First-principles data

| compound | space group | functional | Fröhlich effective mass for holes [m₀] | electron effective mass in the Fröhlich model [m₀] |
|---|---|---|---|---|
| Be2SnSiP4 | I-4 | DFT-r2SCAN | 0.38 | 0.36 |
| Bi₂O₂Se | I4/mmm | DFT-r2SCAN | 0.94 | 0.20 |
| tetragonal AgInSe₂ | - | DFT-r2SCAN | 0.33 | 0.063 |
| monoclinic As₂Zn | - | DFT-r2SCAN | 0.40 | 0.15 |
| ordered CdGeAs₀.₅P₁.₅ | C2 | DFT-r2SCAN | 0.23 | 0.080 |
| FeSi2 | Cmce | DFT-r2SCAN | 0.27 | 5.7 |
| LiTa3O8 | C2/c | DFT-r2SCAN | 2.6 | 1.4 |
| chalcopyrite MgSb₂Sn | - | DFT-r2SCAN | 0.25 | 0.076 |